Computed values

Ni(NO3)2·2H2O (P21/c, monoclinic) was studied in HSE06, where its calculated monolayer bandgap Eg equals 5.03 eV.
Within HSE06, Ca(ClO2)2 (Ccce, orthorhombic) is found to have a calculated monolayer bandgap Eg of 4.78 eV.
Mn2Br3F (C2/m) was studied in r2SCAN+U+rVV10, where its calculated monolayer bandgap Eg equals 3.73 eV and its calculated lowest single-layer direct bandgap equals 3.73 eV.
Within HSE06, P2Se3 (P21/c, monoclinic) is found to have a calculated monolayer bandgap Eg of 2.85 eV.
Y2P (P-3m1, trigonal) was studied in r2SCAN+rVV10, where its calculated monolayer bandgap Eg equals 0.00 eV.
Within HSE06, NpO2(SeO3) (P21/m, monoclinic) is found to have a calculated monolayer bandgap Eg of 3.54 eV.
Within HSE06, Cu3(SeO3)2I2 (C2/m) is found to have a calculated monolayer bandgap Eg of 2.51 eV.
Within HSE06, NaReO2F4 (P-421m, tetragonal) is found to have a calculated monolayer bandgap Eg of 5.05 eV.
NiFe2Br6Cl2 (P-3, trigonal) was studied in r2SCAN+U+rVV10, where its calculated monolayer bandgap Eg equals 1.96 eV and its calculated monolayer minimum same-spin direct bandgap equals 2.24 eV.